MgInGaS4 (space group I-4), temperature: 600 K by r2SCAN meta-GGA -> cubic forces at classical thermal displacements percent of harmonic 27, four phonon percent of heat carrying phonons scattering 14, tunnelling percent of conductivity 4
VSe5 (space group Cmcm), at 600 K by r2SCAN+rVV10 -> cubic forces at classical thermal displacements percent of harmonic 24, four phonon percent of heat carrying phonons scattering 13, tunnelling percent of conductivity 7
RbRa2Ni2F9 (space group R3m), temperature: 300 K by r2SCAN+U -> cubic forces at classical thermal displacements percent of harmonic 23, four phonon percent of heat carrying phonons scattering 10, tunnelling percent of conductivity 20
CaFeOSe (space group Cmc21), at 300 K by r2SCAN meta-GGA -> cubic forces at classical thermal displacements percent of harmonic 22, four phonon percent of heat carrying phonons scattering 9, tunnelling percent of conductivity 3
MgAl2S4 (space group R-3m), temperature: 300 K by r2SCAN+rVV10 -> cubic forces at classical thermal displacements percent of harmonic 17, four phonon percent of heat carrying phonons scattering 6, tunnelling percent of conductivity 1
alpha-B6O, temperature: 300 K by r2SCAN meta-GGA -> cubic forces at classical thermal displacements percent of harmonic 11, four phonon percent of heat carrying phonons scattering 1, tunnelling percent of conductivity 0.00
Cu3MnSe2S2 (space group C2), at 300 K by r2SCAN meta-GGA -> cubic forces at classical thermal displacements percent of harmonic 29, four phonon percent of heat carrying phonons scattering 25, tunnelling percent of conductivity 3
Ca3Sc2(SeO3)6 (space group R-3c), temperature: 300 K by r2SCAN meta-GGA -> cubic forces at classical thermal displacements percent of harmonic 16, four phonon percent of heat carrying phonons scattering 6, tunnelling percent of conductivity 25
Ba4GaSbO8 (space group Cmmm), temperature: 300 K by r2SCAN meta-GGA -> cubic forces at classical thermal displacements percent of harmonic 16, four phonon percent of heat carrying phonons scattering 8, tunnelling percent of conductivity 7
Ca4N2S (space group Cmcm), temperature: 600 K by r2SCAN meta-GGA -> cubic forces at classical thermal displacements percent of harmonic 23, four phonon percent of heat carrying phonons scattering 18, tunnelling percent of conductivity 25
HgCd4S5 (space group R3m), temperature: 300 K by r2SCAN+rVV10 -> cubic forces at classical thermal displacements percent of harmonic 25, four phonon percent of heat carrying phonons scattering 35, tunnelling percent of conductivity 7
BaSeO4 (space group I41/a), temperature: 300 K by r2SCAN meta-GGA -> cubic forces at classical thermal displacements percent of harmonic 16
BaSn3O4 (space group P-62c), temperature: 300 K by r2SCAN meta-GGA -> cubic forces at classical thermal displacements percent of harmonic 18, four phonon percent of heat carrying phonons scattering 6, tunnelling percent of conductivity 5
NiWO4 (space group P2/c), temperature: 600 K by r2SCAN+U -> cubic forces at classical thermal displacements percent of harmonic 20, four phonon percent of heat carrying phonons scattering 7, tunnelling percent of conductivity 11
SrCuScSe2S (space group Cmcm), temperature: 300 K by r2SCAN meta-GGA -> cubic forces at classical thermal displacements percent of harmonic 20, four phonon percent of heat carrying phonons scattering 10, tunnelling percent of conductivity 6
Pb2PdBr6 (space group P21/c), at 300 K by r2SCAN+rVV10 -> cubic forces at classical thermal displacements percent of harmonic 23, four phonon percent of heat carrying phonons scattering 15, tunnelling percent of conductivity 36